compound & space group & theory & result \\
\hline
cubic ScHfAl$_4$ & F$\bar{4}$3m, cubic & DFT-r2SCAN & volume of the unit cell (Z = 4) 419.2 Å³ \\
rhombohedral Np$_3$Ni$_8$Zn & R$\bar{3}$m, rhombohedral & DFT-r2SCAN & unit cell volume (hexagonal axes, 36 atoms) 519.1 Å³ \\
HfO2 & P-3m1 & DFT (LDA) & unit cell volume 40.39 Å³; number of atoms in the cell 3 \\
α-tin monoxide & P4/nmm, tetragonal & r2SCAN0 & conventional cell volume 70.84 Å³; number of formula units Z 2 \\
α-ZrSi & Pnma & PET-OMat-S (machine-learned potential) & cell volume (8 atoms) 141.8 Å³ \\
rhombohedral Hf$_2$Os$_3$Sb$_2$ & R3m, rhombohedral & DFT-PBE & unit cell volume (hexagonal axes) 394.4 Å³; number of formula units Z 3 \\
tetragonal KAuSe$_2$ & P4/mbm, tetragonal & optB88-vdW & conventional cell volume (8 atoms) 218.8 Å³; volume per atom 27.35 Å³ \\
rhombohedral Ta$_2$MoC$_2$ & R3m, rhombohedral & DFT-r2SCAN & cell volume V (hexagonal axes, 15 atoms) 184.8 Å³; volume per atom 12.32 Å³ \\
monoclinic LaBiTa$_2$O$_8$ & C2, monoclinic & r2SCAN+rVV10 & cell volume V 318.5 Å³; number of formula units Z 2; volume per atom 13.27 Å³ \\
CaSnTe2 & P4/mmm & SevenNet-l3i5 (machine-learned potential) & unit-cell volume 131.8 Å³; number of formula units Z 1 \\
monoclinic Mo$_2$TiS$_5$Se & Cm, monoclinic & r2SCAN+rVV10 & conventional cell volume (18 atoms) 341.7 Å³ \\
monoclinic Ti$_6$C$_5$N & C2/m, monoclinic & PET-OMAD-S (machine-learned potential) & cell volume (24 atoms) 234.6 Å³; volume per atom 9.777 Å³ \\